Bi2MnO6 (space group P-31m) by r2SCAN+rVV10 -> formation energy -1.18 eV per atom
monoclinic NaAu₃Ga₅ (space group #5) by DFT (r2SCAN) -> formation energy -0.17 eV per atom
TiVC2 (space group R-3m) by DFT (LDA) (remark: doubtful: it includes the strain energy of another functional's geometry) -> formation energy -0.72 eV per atom
cubic Cs₂CuScBr₆ (space group #225) by r2SCAN+rVV10 -> formation energy -1.71 eV per atom